Calculated properties

Task: estimate the r2SCAN+U result for MnAlIrO6 [P-31c, trigonal] (at 300 K) (remark: metallic, and in good metals electrons carry most of the heat; the lattice part leaves out scattering by electrons, so may be too high).
Answer: lattice thermal conductivity within one 100 nm grain (a) 7.3 W/(m K), lattice thermal conductivity within one 100 nm grain (b) 7.3 W/(m K) and lattice thermal conductivity within one 100 nm grain (c) 5.4 W/(m K)

Task: estimate the r²SCAN result for Ni6AsTe2 [I4mm, tetragonal].
Answer: electrons per atom (filled shells, Ni 3d) 8.9, band centre from the Fermi level (filled shells, Ni 3d) -1.97 eV, electrons per atom (filled shells, As 4s) 1.6, band centre from the Fermi level (filled shells, As 4s) -12.89 eV, electrons per atom (filled shells, As 4p) 3.8 and band centre from the Fermi level (filled shells, As 4p) -5.73 eV

Task: estimate the HSE result for Ga3NAs2 [I-4m2, tetragonal].
Answer: volume 18.4 Å³/atom

Task: estimate the r²SCAN result for BaSbO2I [Cmcm].
Answer: shear modulus 19 GPa and Young's modulus 48 GPa